Calculated properties

At the r2SCAN+rVV10 level, Fm-3m ThP(100) on Fm-3m ZrN(100) shows a work of separation per unit area of 1.29 J/m², a minimum distance across the interface d_min of 2.74 angstrom and a work function of ThP minus that of ZrN of 0.720 eV. At the r2SCAN+rVV10 level, InF₃(01-12) (R-3c)/Ga₂AsP(100) (P-4m2) [zincblende (110)] shows a work of separation per unit area of 0.823 J/m², a minimum distance across the interface d_min of 1.90 angstrom and an interfacial dipole shift of 0.224 eV. At the r2SCAN+rVV10 level, I4/mmm In(101) on C2/m Ni3Sn4(001), fit 2 shows a work of separation per unit area of 1.46 J/m², a minimum distance across the interface d_min of 2.69 angstrom and a work function of In minus that of Ni₃Sn₄ of -0.422 eV. At the r2SCAN+rVV10 level, P41212 Ti5Si4(001) on P63/mmc PtSb(10-11) shows a work of separation per unit area of 3.31 J/m², a minimum distance across the interface d_min of 2.37 angstrom and a work function of Ti₅Si₄ minus that of PtSb of -1.40 eV. At the r2SCAN+rVV10 level, a V(110) coating on Ta₂O₅(100) (remark: this method failed a lab check: a work of adhesion's change between two substrates) shows an interface separation energy of 2.89 J/m², an adhesion work (no more than twice the surface energy of the metal) of 2.89 J/m² and a wetting angle θ of 91 deg. According to r2SCAN+rVV10, an Ag(111) coating on Al-ended Ti₂AlC(0001) has an interface separation energy of 2.36 J/m², an adhesion work (no more than twice the surface energy of the metal) of 2.36 J/m², a wetting angle θ of 25.1 deg and an interfacial separation of 2.21 angstrom. At the r2SCAN+rVV10 level, BeTe(110) (F-43m)/CdS(110) (F-43m) shows a work of separation per unit area of 1.30 J/m², a minimum distance across the interface d_min of 2.08 angstrom and an interfacial dipole shift of 0.135 eV. At the r2SCAN+rVV10 level, NiWO₄(010) (P2/c)/TeO₂(101) (P4₁2₁2) shows a work of separation per unit area of 0.69 J/m², a minimum distance across the interface d_min of 2.12 angstrom and an interfacial dipole shift of 0.57 eV.